DFT results

formula, space group, functional, result
ordered Pt4Ga0.5Al0.5Ge3, #6, r²SCAN, unit cell volume (16 atoms) 259.0 Å³
NaF5, #141, r²SCAN, conventional cell volume (24 atoms) 309.6 Å³; volume per atom 12.90 Å³
Mg26SnSe27, #225, B3LYP, volume of the conventional unit cell (216 atoms) 4629 Å³
Li2BaS2, I4/mmm, PBEsol+D3(BJ), unit cell volume (10 atoms) 189.7 Å³; volume per atom 18.97 Å³
MnCo8Ir3B4, Pm, r²SCAN, unit-cell volume 162.6 Å³; number of atoms in the cell 16
AlB2N2P, Cm, PET-MAD-S 1.6+D3(BJ) (machine-learned potential), cell volume 157.3 Å³; number of formula units Z 2
In3BN2P2, #156, r²SCAN, cell volume V 136.6 Å³; number of formula units Z 1; volume per atom 17.07 Å³
RbAu (rubidium auride), #221, r²SCAN, unit-cell volume (Z = 1) 68.82 Å³
CdZnSSe, #156, MACE-MPA-0 (machine-learned potential), cell volume 100.1 Å³; number of formula units Z 1
La2CP3, #44, GGA-PBEsol, unit cell volume (Z = 2) 230.5 Å³
ordered BaTi0.5Zr0.5O3, #123, r²SCAN, cell volume V (10 atoms) 138.5 Å³
TiNbO4, #119, GGA-PBE, unit cell volume 150.8 Å³; number of formula units Z 2
Fe5Co3, P4/mmm, r²SCAN, unit-cell volume 91.36 Å³; number of formula units Z 1
La3MgBi5, #193, r²SCAN, cell volume 554.2 Å³; number of formula units Z 2
NaMnO2, Pmmn, r2SCAN+U, volume of the conventional unit cell 86.24 Å³; number of formula units Z 2
NaSn2AsBr2, #187, SevenNet-l3i5 (machine-learned potential), unit cell volume 179.6 Å³; number of atoms in the cell 6; volume per atom 29.93 Å³
fcc copper, -, GGA-PBE, unit cell volume (4 atoms) 48.25 Å³
Ti3TaO8, #10, r²SCAN, unit cell volume 130.2 Å³; number of atoms in the cell 12
Mg2Y2LuIn, #164, PET-OMAD-S (machine-learned potential), cell volume V (6 atoms) 152.7 Å³
MgCd2P2, #164, r²SCAN, unit cell volume 103.0 Å³; number of formula units Z 1
BiCuSeO, #129, PET-MAD-S 1.6 (machine-learned potential), conventional cell volume 139.1 Å³; number of atoms in the cell 8; volume per atom 17.39 Å³
In2SbSe5, #13, r2SCAN+rVV10, unit cell volume (Z = 8) 1772 Å³
Mg4Mo2O9, #165, r²SCAN, volume of the conventional unit cell 313.5 Å³; number of atoms in the cell 30; volume per atom 10.45 Å³
La3Be2Ga3WO14, #150, GGA-PBEsol, unit-cell volume 281.3 Å³; number of atoms in the cell 23